Calculated properties

compound; space group; system; method; remark; E_form [eV atom⁻¹]
MgHg4STeSe3; Pm; -; N12; doubtful: it includes the strain energy of another functional's geometry; -0.28
TaTiSi2; P21/m; 4 + 4 superlattice; MS-B86bl; -; -0.55